Simulation summary

With SevenNet-l3i5 (machine-learned potential), we obtain for Sn2CSi (P-6m2) a wavenumber of the lowest-lying optical phonon at the Brillouin zone centre (negative if imaginary) of 42.67 1/cm.
Calculations on YWN3 (C2/c) with r2SCAN yield an average phonon frequency of the Y atoms of 170 1/cm, an average phonon frequency of the W atoms of 201 1/cm and an average phonon frequency of the N atoms of 531 1/cm.
With r2SCAN, we obtain for La2InSi2 (Pbam) a R(450 nm) of 50 %, a R(550 nm) of 56 %, a R(633 nm) of 55 % and a R(650 nm) of 55 %.
With HSE06, we obtain for LiNiGa6 (P4/mmm) (remark: without LO-TO splitting) a highest optical phonon frequency at Γ of 247 1/cm.